Calculated properties

AlAuY₂ in Amm2 / DFT-r2SCAN / intraband plasma frequency 3.21 eV / RMS Fermi velocity 3.77 ×10⁵ m/s / ρλ 18.8 ×10⁻¹⁶ Ω m² / smallest intraband plasma frequency 2.14 eV / highest plasma frequency ωp in any direction 4.54 eV / ρ × λ (best axis) 10.3 ×10⁻¹⁶ Ω m²
Sc4MgIn5 in P4/mmm / DFT-r2SCAN / intraband plasma frequency 4.02 eV / RMS Fermi velocity 4.77 ×10⁵ m/s / ρλ 16.4 ×10⁻¹⁶ Ω m² / smallest intraband plasma frequency 3.52 eV / highest plasma frequency ωp in any direction 4.24 eV / ρ × λ (best axis) 14.7 ×10⁻¹⁶ Ω m²
Fe₅MnTa₆ in Immm / DFT-r2SCAN / intraband plasma frequency 4.00 eV / RMS Fermi velocity 3.64 ×10⁵ m/s / ρλ 12.5 ×10⁻¹⁶ Ω m² / smallest intraband plasma frequency 3.67 eV / highest plasma frequency ωp in any direction 4.36 eV / ρ × λ (best axis) 10.3 ×10⁻¹⁶ Ω m²
ZrTeSe₂ in P2₁/m / r2SCAN+rVV10 / intraband plasma frequency 0.57 eV / RMS Fermi velocity 2.72 ×10⁵ m/s / ρλ 479 ×10⁻¹⁶ Ω m² / smallest intraband plasma frequency 0.26 eV / highest plasma frequency ωp in any direction 0.78 eV / ρ × λ (best axis) 325 ×10⁻¹⁶ Ω m²
Al₅W in R-3c / DFT-r2SCAN / intraband plasma frequency 3.96 eV / RMS Fermi velocity 6.14 ×10⁵ m/s / ρλ 21.5 ×10⁻¹⁶ Ω m² / smallest intraband plasma frequency 3.92 eV / highest plasma frequency ωp in any direction 3.98 eV / ρ × λ (best axis) 21.0 ×10⁻¹⁶ Ω m²
Rh3AgIn4 in R-3m / DFT-r2SCAN / intraband plasma frequency 4.35 eV / RMS Fermi velocity 6.36 ×10⁵ m/s / ρλ 17.4 ×10⁻¹⁶ Ω m² / smallest intraband plasma frequency 2.81 eV / highest plasma frequency ωp in any direction 4.94 eV / ρ × λ (best axis) 13.7 ×10⁻¹⁶ Ω m²
Pt₂PdNi in P4/mmm / DFT-r2SCAN / intraband plasma frequency 6.99 eV / RMS Fermi velocity 6.20 ×10⁵ m/s / ρλ 6.94 ×10⁻¹⁶ Ω m² / smallest intraband plasma frequency 6.08 eV / highest plasma frequency ωp in any direction 7.41 eV / ρ × λ (best axis) 6.23 ×10⁻¹⁶ Ω m²
La3Ni2Ge4 in C2/m / DFT-r2SCAN / intraband plasma frequency 2.39 eV / RMS Fermi velocity 2.84 ×10⁵ m/s / ρλ 27.1 ×10⁻¹⁶ Ω m² / smallest intraband plasma frequency 1.57 eV / highest plasma frequency ωp in any direction 2.77 eV / ρ × λ (best axis) 20.2 ×10⁻¹⁶ Ω m²